Simulation summary

ZrZnAl2 in P4/mmm
functional: DFT (r2SCAN)
occupation n_4d per Zr atom: 3.7
normalized first moment of the occupied Zr 4d projected density of states about E_F: -2.32 eV
occupation n_3d per Zn atom: 9.9
normalized first moment of the occupied Zn 3d projected density of states about E_F: -7.65 eV
occupation n_3p per Al atom: 2.4
normalized first moment of the occupied Al 3p projected density of states about E_F: -3.54 eV